Calculated properties

NbMnCoIr (space group Pmmm, no. 47); r2SCAN meta-GGA; average net Bader charge per Nb atom 1.23 e; average net Bader charge per Mn atom 0.71 e; average net Bader charge per Co atom -0.39 e; average net Bader charge per Ir atom -1.55 e
cementite-type Cr₃C; r2SCAN meta-GGA; average net Bader charge per Cr atom 0.55 e; average net Bader charge per C atom -1.66 e